scandium fluoride (space group Pm-3m) was studied in optB88-vdW, where its stiffness matrix element C33 equals 246 GPa, its stiffness matrix element C44 equals 18.4 GPa and its stiffness matrix element C66 equals 18.4 GPa.
ScZrTi2P2 (space group I4mm) was studied in r²SCAN, where its V_zz at the Sc nucleus equals -2.47 ×10²¹ V/m², its (V_xx − V_yy)/V_zz at the Sc site equals 0.01, its magnitude of C_Q(Sc) equals 13.1 MHz, its position of the highest-frequency peak in the scandium NQR spectrum equals 2.81 MHz, its V_zz at the Zr nucleus equals -5.69 ×10²¹ V/m² and its (V_xx − V_yy)/V_zz at the Zr site equals 0.01.
Y2HgTe (space group Cmcm) was studied in r²SCAN, where its computed VBM–CBM gap equals 0.0 eV.
A random alloy of Mg0.492Ca0.508S (space group Fm-3m) was studied in HSE, where its bandgap calculated with spin–orbit coupling (SOC) equals 3.80 eV and its computed band gap bowing parameter equals -0.91 eV.
SrTeSe2 (space group Pm) was studied in r²SCAN and r²SCAN+rVV10 (remark: signs depend on the cell's orientation), where its Pockels tensor component r62 equals -5.58 pm/V, its Pockels tensor component r31 equals 5.20 pm/V, its Pockels tensor component r21 equals 4.87 pm/V and its Pockels tensor component r51 equals -2.88 pm/V.
Ba2Ru3O10 (space group C2/m) (at 600 K) was studied in r²SCAN, where its force from third-order IFCs as % of that from second-order IFCs at classical thermal displacements equals 24, its 100 × τ_4ph⁻¹/τ_total⁻¹ for heat-carrying modes equals 20 and its tunnelling contribution as a percentage of thermal conductivity equals 51.
Within HSE, Ag2CdO4 (space group I41/amd) is found to have a computed E_g^dir of 2.27 eV.
Within GGA-PBEsol, NiCuTe (space group F-43m) is found to have a lowest Γ-point phonon frequency excluding acoustic modes (imaginary reported as negative) of 126.8 cm-1.
TiO2(101) (I4_1/amd) grown on monoclinic HfSe3(001) was studied in r²SCAN+rVV10 with HSE06 band edges, where its valence-band offset (TiO2 minus HfSe3) equals -2.60 eV and its conduction-band offset (TiO2 minus HfSe3) equals 0.163 eV.
CaCuP2O7 (space group P2_1/c) was studied in r²SCAN and HSE06, where its frequency ω of the strongest infrared-active mode equals 1103 cm-1, its infrared intensity I_IR of the strongest IR-active phonon equals 772 km/mol, its total IR intensity equals 7647 km/mol and its ω_LO,max equals 1217 cm-1.
IrSbS4 (space group C2/m) was studied in r²SCAN+rVV10, where its G equals 31.3 GPa, its Young's modulus equals 76.0 GPa, its lateral contraction ratio ν equals 0.22, its mass density equals 5.87 g cm⁻³, its incompressibility K equals 26.8 GPa and its A_U equals 6.5.
Within r²SCAN with HSE06 band edges, a Fe vacancy (VFe) in FeSbS (space group P2_1/c) (remark: further charges may be stable) is found to have a donor level (0/+) above E_v of 0.73 eV, a donor level (0/+) below E_c of 0.59 eV, an acceptor level (−/0) above E_v of 0.80 eV, an acceptor level (−/0) below E_c of 0.52 eV, a double acceptor level (2−/−) above E_v of 1.13 eV and a double acceptor level (2−/−) below E_c of 0.18 eV.
Within r²SCAN, Ni6Pt2Sb (space group P-1) is found to have a Fermi-level density of states of 0.99 per eV per atom.
Within r²SCAN with HSE06 band edges, La on ZnS(110) (remark: this method failed a lab check: a barrier's change between two contacts on one III–V crystal; this method failed a lab check: a barrier's change between two nitrides or other such compounds on Si or Ge) is found to have a Schottky barrier to the conduction band of 0.827 eV and a Schottky barrier to the valence band of 2.53 eV.
Within r²SCAN, dysprosium formate (space group R3m) is found to have a Raman shift of the strongest line of 3067 cm-1, an area fraction of the most intense Raman line in per cent of 27, an absolute Raman efficiency of the dominant peak of 99 ×10⁻⁹ per cm per sr, a Raman efficiency (total) of 360 ×10⁻⁹ per cm per sr and a mean ε_∞ of 2.97.
Within GGA-PBEsol, TiNb2Mo3 (space group Amm2) is found to have an electron-phonon resistivity at 300 K of 15 μΩ-cm.
Tb3Al2 (space group P4_2/mnm) was studied in r²SCAN, where its heat of formation equals -0.4 eV per atom.
BaLa2O4 (space group Cmcm) was studied in r²SCAN, where its B/G equals 2.80, its v_l equals 4.86 km/s, its v_t equals 2.39 km/s, its mean sound velocity v_m equals 2.68 km/s, its Debye temperature θ_D equals 303 K and its minimum lattice thermal conductivity κ_min equals 0.77 W/(m K).
Within AM05, CdZn2O3 (space group P3m1) (remark: doubtful: it includes the strain energy of another functional's geometry) is found to have a heat of formation of -1.2 eV per atom.
Within r²SCAN+rVV10 with HSE06 band edges, the Li interstitial (Li_i) in beryllium hypophosphite (space group P4_12_12) (atomic chemical potentials pinned by the products of host decomposition) (remark: further charges may be stable) is found to have a ΔE_f(q = +1) with the Fermi energy at the VBM of -2.04 eV.
a Ni(111)/GaPO4(01−12) stack was studied in r²SCAN+rVV10 with HSE06 band edges, where its Schottky barrier to the conduction band equals 2.16 eV.
Within optB88-vdW, CaRuRhAs2 (space group I-4m2) is found to have a lowest Γ-point phonon frequency excluding acoustic modes (imaginary reported as negative) of 118.4 cm-1.
Within HSE, MnAl2Te4 (space group I-4) is found to have a computed VBM–CBM gap of 2.5 eV.
CaPdCu4 (space group F-43m) (on the lattice of CaPdAg4) was studied in HISS, where its lowest Γ-point phonon frequency excluding acoustic modes (imaginary reported as negative) equals -53.79 cm-1.
In2AlSb3 (space group Imm2) was studied in HSE, where its volume equals 33 Å³ per atom.
SrCrTcO6 (space group P312) was studied in HSE, where its computed E_g^dir equals 1.03 eV.
Within PBEsol+DMFT at 600 K with U = 3.5 eV, CaMo2O4 (space group Fd-3m) (u: 3.5, double counting: following, bands: pbesol, kelvin: 600) is found to have a proportion of states on the magnetic ions at the poorer edge of the DMFT band gap, defined as 0 if the gap is absent or set by a broad band of 83 %.
Ca2Pt2InGa3 (space group Cm) was studied in r²SCAN, where its G equals 34.5 GPa, its Young's modulus equals 89.2 GPa, its lateral contraction ratio ν equals 0.29, its mass density equals 8.26 g cm⁻³, its incompressibility K equals 66.6 GPa and its A_U equals 1.1.
Cs2KMoBrF5 (space group I4mm) was studied in HSE, where its a equals 6.705 Å, its c equals 10.88 Å, its mass density equals 3.910 g cm⁻³, its ⟨d_NN⟩ equals 2.376 Å, its shortest Cs–neighbor distance in the first coordination shell equals 3.025 Å and its longest Cs bond length in the first coordination shell equals 3.025 Å.
ZnCo2O4 (space group Fd-3m) was studied in HSE (remark: without LO-TO splitting), where its top zone-centre optical mode equals 749 cm-1. As measured, ZnCo2O4 (spinel, Fd-3m) has a highest zone-centre phonon of 686.31 cm⁻¹ (A1g, highest Raman mode, cation-disordered electrodeposited film, Raman spectroscopy).
Within OFR2, a neutral Ag vacancy (VAg) in Mg6Ag2Ga (space group P-3m1) (36-site supercell) is found to have a N(E) within ~0.4 eV of E_F of 0.312 states/eV per atom.
A S vacancy (VS) in Ag2Al2Se3S (space group C2) (in the growth limit that most favours this defect) was studied in r²SCAN with HSE06 band edges, where its ΔE_f(q = +2) with the Fermi energy at the VBM equals 0.43 eV, its ΔE_f(q = 0) with the Fermi energy at the VBM equals 1.90 eV, its ΔE_f(q = -1) with the Fermi energy at the VBM equals 4.13 eV and its ΔE_f(q = -2) with the Fermi energy at the VBM equals 7.35 eV.